Within G0W0 with spin-orbit coupling, Zn2TeS (Cm) is found to have a calculated band gap of 2.29 eV. Measurements on ZnS0.5Te0.5 (alloy) find a band gap of 2.36 eV.

Within r²SCAN, Hf3ZrSe8 (P2/m) is found to have a calculated band gap of 0.34 eV.

Mg4As3 (I-43d) was studied in r²SCAN, where its calculated band gap equals 0.00 eV.

Within HSE06, margarosanite (Ca2PbSi3O9) is found to have a calculated band gap of 5.78 eV.

CdZn3Se3Te (P3m1) (+1.5% uniaxial strain along [11-20], other dimensions held) was studied in GGA-PBEsol, where its calculated band gap equals 0.00 eV.

Cu12Sb4S13 tetrahedrite was studied in BEEF-vdW, where its calculated band gap equals 0.00 eV.

SrCaS2 (R-3m) was studied in GGA-PBEsol, where its calculated band gap equals 2.20 eV.

Sc2C3N6 (R-3c) (at 2.5 GPa) was studied in HSE06, where its calculated band gap equals 4.70 eV.

C13H15FN2O2 (C2/c) was studied in HSE06, where its calculated band gap equals 2.78 eV.

Within HSE06, CsDy2Ag3Te5 (Cmcm) (remark: 4f levels left out) is found to have a calculated band gap of 1.63 eV.

Within r²SCAN, Y2CoNi4Si3 (P-4m2) (-2% uniaxial strain along [100]) is found to have a calculated band gap of 0.00 eV.

Within HSE06, Al6MoWCo4 (I4/mmm) is found to have a calculated band gap of 0.00 eV.

Within TPSSh, CdHgZn3Te5 (R3m) is found to have a calculated band gap of 1.09 eV.

Within BEEF-vdW, wurtzite CdSe (+2% uniaxial strain along [1-100], other dimensions held) is found to have a calculated band gap of 0.48 eV. In experiments on unstrained CdSe (P63mc), the band gap is 1.7 eV (bulk).

Within HSE06, Pd3As2S8 (P-3m1) is found to have a calculated band gap of 2.08 eV.

Ag3AmF8 (C2/m) was studied in HSE06, where its calculated band gap equals 0.88 eV.